First-principles data

Formula & Space group & Case & Theory & Birefringence at 1550 nm & Shortest phase-matched harmonic [nm] \\
\hline
Tl8B2Se6BrCl & R3m & wavelength: 1550 & crystal optics for second-harmonic generation (r2SCAN's bands, shifted to HSE06's gap) & 0.046 & 1206 \\